First-principles data

When Rh3Si4 (space group Pnma, #62) is calculated with DFT-r2SCAN, the E_f is -0.74 eV atom⁻¹.